| Compound | Symmetry | System | Theory | Result |
|---|---|---|---|---|
| CoPt$_{2}$Al intermetallic | I4/mmm | Sn$_{\mathrm{Al}}$, sublattice concentration 1/8 | PBEsol | density of electronic states g(E) within roughly 0.4 eV on either side of the Fermi level 0.729 states/eV per atom; electron spin polarization in an energy window around E$_{F}$ -58.01 %; net spin magnetization integrated over the cell 15.95 Bohr magnetons; highest spin moment of any atom 1.691 Bohr magnetons |
| V$_{4}$PS$_{8}$ | F$\bar{4}$3m | - | HSE06 | density of electronic states g(E) within roughly 0.4 eV on either side of the Fermi level 0.186 states/eV per atom; electron spin polarization in an energy window around E$_{F}$ -43.58 %; highest spin moment of any atom 0.987 Bohr magnetons |
| YNi$_{12}$ intermetallic | I4/mmm | H$_{\mathrm{i}}$ (q = 0), 26-site supercell | PBEsol | density of electronic states g(E) within roughly 0.4 eV on either side of the Fermi level 1.511 states/eV per atom; electron spin polarization in an energy window around E$_{F}$ -45.28 %; net spin magnetization integrated over the cell 9.917 Bohr magnetons; highest spin moment of any atom 0.490 Bohr magnetons |
| Ti2Cu3Al3 | Pmmm | In substituting for Al (site 2 of 3), 1 in 12 | r²SCAN | density of electronic states g(E) within roughly 0.4 eV on either side of the Fermi level 0.693 states/eV per atom |
| VIr$_{8}$ intermetallic | I4/mmm | neutral vanadium on the Ir site (next to 11 Ir and 1 V), 27-site supercell | rev-vdW-DF2 | density of electronic states g(E) within roughly 0.4 eV on either side of the Fermi level 0.921 states/eV per atom |
| LaY2Ni9 | C2/m | - | WC | density of electronic states g(E) within roughly 0.4 eV on either side of the Fermi level 1.028 states/eV per atom |
| Au9CuAg2 | Cmmm | - | r²SCAN+rVV10 | density of electronic states g(E) within roughly 0.4 eV on either side of the Fermi level 0.262 states/eV per atom |
| Au$_{6}$AgSn$_{5}$ intermetallic | Pm | V$_{\mathrm{Sn}}$ (q = 0) (site 1 of 5), 24-site supercell | PBEsol | density of electronic states g(E) within roughly 0.4 eV on either side of the Fermi level 0.376 states/eV per atom |
| Mg$_{2}$Y$_{2}$Rh$_{4}$SnSi$_{3}$ | P$\bar{1}$ | P$\bar{1}$ configuration, 42% heteroatomic pairs | HISS | density of electronic states g(E) within roughly 0.4 eV on either side of the Fermi level 0.331 states/eV per atom |
| Nb$_{2}$Ru intermetallic | Fmmm | - | r²SCAN | density of electronic states g(E) within roughly 0.4 eV on either side of the Fermi level 0.846 states/eV per atom; highest Γ-point phonon frequency of the simulation cell 257.5 1/cm |
| Co$_{2}$AlSi$_{2}$ (cobalt aluminum silicide) | P$\bar{3}$m1 | Ir$_{\mathrm{Co}}$, sublattice concentration 1/18 | r²SCAN | density of electronic states g(E) within roughly 0.4 eV on either side of the Fermi level 0.314 states/eV per atom |
| BaSr$_{2}$Co$_{3}$O$_{6}$ (barium strontium cobalt oxide) | C2 | - | LDA | density of electronic states g(E) within roughly 0.4 eV on either side of the Fermi level 0.702 states/eV per atom; electron spin polarization in an energy window around E$_{F}$ -88.41 %; highest spin moment of any atom 2.439 Bohr magnetons |